DFT results

formula & space group & case & functional & PBEsol harmonic phonon heat capacity C$_V$ at 298 K [J/(mol K)] \\
\hline
cadmium zinc sulfide (CdZnS$_2$) & I$\bar{4}$2d & - & PBEsol, harmonic, at constant volume & 91.2 \\
lanthanum iridium germanide (LaIrGe) & I4$_1$md & - & PBEsol, harmonic, at constant volume & 72.0 \\
lithium titanium arsenide (LiTiAs) & Pnma & - & PBEsol, harmonic, at constant volume & 63.6 \\
sodium tantalum oxide (NaTaO$_3$) & R$\bar{3}$ & - & PBEsol, harmonic, at constant volume & 96.5 \\
MgRh$_2$Al intermetallic & Fm$\bar{3}$m & - & PBEsol, harmonic, at constant volume & 89.2 \\
LaAl2Ge2 & P-3m1 & element: Ge & PBEsol, harmonic, at constant volume & 116.0 \\
calcium cobalt silicide (CaCo$_2$Si$_2$) & I4/mmm & - & PBEsol, harmonic, at constant volume & 107.5 \\
Ta2WRu & Fm-3m & - & PBEsol, harmonic, at constant volume & 94.4 \\
titanium niobium germanide (TiNb$_2$Ge$_2$) & P4/mbm & element: Ge & PBEsol, harmonic, at constant volume & 114.0 \\
CaY2Co2 & R-3m & element: Ca & PBEsol, harmonic, at constant volume & 119.0 \\
rubidium samarium copper sulfide (RbSm$_2$CuS$_4$) & Cmcm & - & PBEsol, harmonic, at constant volume & 186.4 \\
RbBiHf2O6 & R3 & - & PBEsol, harmonic, at constant volume & 207 \\
Sr$_2$TiNbO$_5$S & P4mm & - & PBEsol, harmonic, at constant volume & 206 \\
WTc intermetallic & Pm$\bar{3}$m & - & PBEsol, harmonic, at constant volume & 48.0 \\
TiNiSi-type LaPtSn & - & element: Sn & PBEsol, harmonic, at constant volume & 73.2 \\
ThSi2-type BaGe$_2$ & I4$_1$/amd & - & PBEsol, harmonic, at constant volume & 72.9 \\
CdZnTe2 & R3m & - & PBEsol, harmonic, at constant volume & 96.8 \\
Ir$_2$ZnAl intermetallic & P4/mmm & element: Zn & PBEsol, harmonic, at constant volume & 91.6 \\
ZrZnInAl intermetallic & Pmmm & element: Zr & PBEsol, harmonic, at constant volume & 94.0 \\
lithium barium telluride (Li$_4$BaTe$_3$) & P4/mmm & element: Ba & PBEsol, harmonic, at constant volume & 182.4 \\
TaO$_2$I & Cmcm & - & PBEsol, harmonic, at constant volume & 82.0 \\
rubidium potassium bromide (RbKBr$_2$) & Fm$\bar{3}$m & - & PBEsol, harmonic, at constant volume & 98.8 \\
HfZr intermetallic & P$\bar{6}$m2 & - & PBEsol, harmonic, at constant volume & 48.4 \\
strontium indium lead hydride (SrInPbH) & P3m1 & element: Sr & PBEsol, harmonic, at constant volume & 85.2 \\
LaAu$_2$ intermetallic & I4/mmm & - & PBEsol, harmonic, at constant volume & 73.8 \\
barium copper scandium oxide (Ba$_2$CuScO$_4$) & P4/mmm & - & PBEsol, harmonic, at constant volume & 169.6 \\
La7Lu & Fm-3m & - & PBEsol, harmonic, at constant volume & 197.6 \\
yttrium gold silicide (YAu$_2$Si$_2$) & I4/mmm & element: Au & PBEsol, harmonic, at constant volume & 115.5 \\
zirconium carbide (Zr$_3$C$_2$) & Fddd & - & PBEsol, harmonic, at constant volume & 98.0 \\
ThHgAsP & P3m1 & - & PBEsol, harmonic, at constant volume & 95.2 \\
barium tantalum oxide (BaTa$_2$O$_6$) & P$\bar{3}$1m & - & PBEsol, harmonic, at constant volume & 172.8 \\
nickel zirconium selenide (NiZrSe$_2$) & P3m1 & - & PBEsol, harmonic, at constant volume & 93.2 \\